crystal & symmetry & method & result \\
\hline
La$_2$BiAlO$_6$ & P$\bar{6}$m2 & MACE-MPA-0 (machine-learned potential) & cell volume (10 atoms) 160.4 Å³ \\
AlInAsSb & Pmm2 & GGA-PBE & cell volume 119.5 Å³; number of atoms in the cell 4 \\
YInS$_2$ & R$\bar{3}$m & HSE06 & cell volume (hexagonal axes, Z = 3) 309.8 Å³ \\
ZrRhP & F$\bar{4}$3m & GGA-PBEsol & cell volume 207.4 Å³; number of atoms in the cell 12 \\